DFT results

We ran GGA-PBE on Mg<sub>2</sub>Zr<sub>5</sub>O<sub>12</sub> [P1] and found that its cell volume is 224.2 Å³ and its number of formula units Z is 1. When rock-salt LaSb [Fm-3m] is calculated with r²SCAN+rVV10, the cell volume (Z = 4) is 278.6 Å³. When Ti<sub>6</sub>AgTe<sub>2</sub> [P-62m] is calculated with SCAN, the cell volume (Z = 1) is 163.4 Å³ and the volume per atom is 18.15 Å³. When K<sub>2</sub>CdHfS<sub>4</sub> [P2/m] is calculated with r²SCAN, the cell volume (Z = 1) is 191.0 Å³. We ran r²SCAN+rVV10 on Na<sub>2</sub>TeBr<sub>6</sub> [P-31m] and found that its cell volume is 273.4 Å³, its number of formula units Z is 1 and its volume per atom is 30.38 Å³. When delta-MoN [P6<sub>3</sub>mc] is calculated with MACE-MPA-0 (machine-learned potential), the cell volume (Z = 8) is 159.1 Å³. When CePt [Pm-3m] is calculated with PET-OMat-S (machine-learned potential), the cell volume (2 atoms) is 45.62 Å³. We ran SevenNet-0 (machine-learned potential) on KLaSe<sub>2</sub> [P6<sub>3</sub>/mmc] and found that its cell volume (Z = 2) is 264.3 Å³ and its volume per atom is 33.03 Å³. We ran DFT-LDA on 1T-MoTe<sub>2</sub> and found that its cell volume (3 atoms) is 72.11 Å³. We ran PET-MAD-S 1.6 (machine-learned potential) on ordered Zn<sub>0.5</sub>Cd<sub>0.5</sub>At<sub>2</sub> [P222<sub>1</sub>] (remark: doubtful: it relaxed to a cell whose proportions differ from the given one's by over 8%) and found that its cell volume (12 atoms) is 503.2 Å³ and its volume per atom is 41.93 Å³. When MnGeS<sub>2</sub> [P4/mmm] is calculated with r²SCAN+rVV10, the cell volume is 72.32 Å³ and the number of atoms in the cell is 4. We ran r²SCAN on GeSiO<sub>3</sub> [Pm-3m] and found that its cell volume (5 atoms) is 45.81 Å³. When Al<sub>3</sub>B<sub>2</sub>P<sub>3</sub>N<sub>2</sub> [R3m] is calculated with MACE-MPA-0 (machine-learned potential), the cell volume (hexagonal axes, 30 atoms) is 387.8 Å³. We ran PET-MAD-S 1.6+D3(BJ) (machine-learned potential) on Mg3SSe2 [P3m1] and found that its cell volume (6 atoms) is 148.1 Å³. We ran DFT-LDA on CdHgBr<sub>2</sub>I<sub>2</sub> [Pmm2] and found that its cell volume is 200.0 Å³, its number of formula units Z is 1 and its volume per atom is 33.33 Å³. When AlGaSSe<sub>2</sub> [Pmm2] is calculated with r²SCAN, the cell volume (Z = 4) is 548.8 Å³ and the volume per atom is 27.44 Å³.